1. Cd2Zn2Te3Se (space group C2), temperature: 300: Boltzmann equation in PBEsol average phonon thermal conductivity at 300 K from Boltzmann transport with the PBEsol functional 4.77 W/(m·K), lowest directional κ_L at 300 K from the PBEsol phonon Boltzmann transport equation 4.61 W/(m·K), κ_L,max/κ_L,min at 300 K from the PBEsol phonon BTE 1.06, PBEsol-BTE average phonon linewidth normalized by frequency at 300 K 1.63 %, relative contribution of phonon coherences to the lattice thermal conductivity at 300 K (BTE, PBEsol) 1.70 %